{"compound": "Ca4P6O19", "space_group": "P-1", "system": "Ca vacancy, site 2i at 0.19 0.01 0.63, in the growth that favours it most", "method": "r2SCAN with HSE06 band edges", "remark": "further charges may be stable", "defect formation enthalpy with the Fermi energy at midgap [eV]": -0.18}
{"compound": "Ba2BiInS5", "space_group": "Cmc21", "system": "Sn on Bi's site, in the growth that favours it most", "method": "r2SCAN+rVV10 with HSE06 band edges", "remark": "further charges may be stable", "defect formation enthalpy with the Fermi energy at midgap [eV]": 0.23}